- GeTe(100) (Fm-3m) grown on Ba3TiS5(001) (I4/mcm): r2SCAN+rVV10 with HSE06 band edges VBO (GeTe relative to Ba3TiS5) 1.06 eV, CBO (GeTe relative to Ba3TiS5) -0.87 eV